Calculated properties

formula & space group & theory & result \\
\hline
Cs2KCu3AsP & R3m & r2SCAN & cell volume V (hexagonal axes, Z = 3) 693.3 Å³ \\
Ti3Au & P4/mmm & BEEF-vdW & cell volume V 69.09 Å³; number of atoms in the cell 4; volume per atom 17.27 Å³ \\
Au$_{5}$InGe & P4/mmm & PBEsol & cell volume V 128.5 Å³; number of atoms in the cell 7; volume per atom 18.35 Å³ \\
HBr & Fm-3m & rev-vdW-DF2 & cell volume V 114.4 Å³; number of formula units Z 4; volume per atom 14.30 Å³ \\
MgZnSeS & I4$_{1}$md & HSE06 & cell volume V 293.6 Å³; number of formula units Z 4; volume per atom 18.35 Å³ \\
Cu$_{2}$Au$_{5}$ & C2/c & r2SCAN & cell volume V 447.7 Å³; number of atoms in the cell 28; volume per atom 15.99 Å³ \\
Zr$_{5}$In$_{4}$ & I4/mmm & PBEsol & cell volume V 389.9 Å³; number of atoms in the cell 18 \\
K$_{2}$AuSbCl$_{6}$ & Fm$\bar{3}$m & PBEsol & cell volume V 1151 Å³; number of formula units Z 4; volume per atom 28.78 Å³ \\
SnGeTe$_{2}$ & Cm & PBEsol & cell volume V 226.9 Å³; number of formula units Z 2 \\
chalcopyrite LiInTe$_{2}$ & - & r²SCAN+rVV10 & cell volume V 522.6 Å³; number of atoms in the cell 16 \\
ZnAl4Sb4S & R3m & PBEsol & cell volume V (hexagonal axes) 820.1 Å³; number of formula units Z 3 \\
SrRu$_{2}$SiP & I4mm & r2SCAN & cell volume V (10 atoms) 180.6 Å³ \\